{"formula": "CdS2Zn", "sg": "P-4m2", "xc": "Stillinger-Weber (force field)", "lowest zone-center optical phonon frequency (negative if imaginary) [cm^-1]": 131.6}
{"formula": "PbS2Sn", "case": "nanosheet", "xc": "GGA-PBEsol", "computed E_gap [eV]": 1.32}
{"formula": "Pt2SnTe2", "sg": "P63/mmc", "xc": "r2SCAN+rVV10", "ρ [g/cm^3]": 11.07, "E_hull (compound itself excluded from the hull) [meV atom⁻¹]": 31, "cohesive energy per atom [eV atom⁻¹]": 4.62, "DOS at the Fermi level [per eV per atom]": 0.56}
{"formula": "B2NiO6Si", "sg": "R-3", "xc": "r2SCAN+U", "ρ [g/cm^3]": 4.20, "E_hull (compound itself excluded from the hull) [meV atom⁻¹]": 47}
{"formula": "lead orthosilicate", "sg": "C2", "xc": "r²SCAN", "clamped-ion permittivity ε∞ computed with the r2SCAN functional": 3.36}
{"formula": "ZrRuPtSi2", "sg": "I-4m2", "xc": "GGA-PBEsol", "C33 [GPa]": 367.2, "C44 [GPa]": 79.38, "free-carrier plasma energy averaged over all directions [eV]": 4.947, "free-carrier plasma energy in the ab plane [eV]": 4.321, "unscreened plasma frequency along c [eV]": 6.006, "(ρλ)_avg over directions [10⁻¹⁶ Ω m²]": 12.91}
{"formula": "Ag2Be3Te4", "sg": "P-4m2", "xc": "r2SCAN+rVV10", "atomic volume [Å³/atom]": 22.9}
{"formula": "lutetium titanate", "sg": "Fd-3m", "case": "using the Lu2Hf2O7 cell parameters", "xc": "HSE06", "computed E_gap [eV]": 4.06}